Ba2LaSbO6 (R-3) / r²SCAN / E$_g$ (r2SCAN, no SOC) 4.91 eV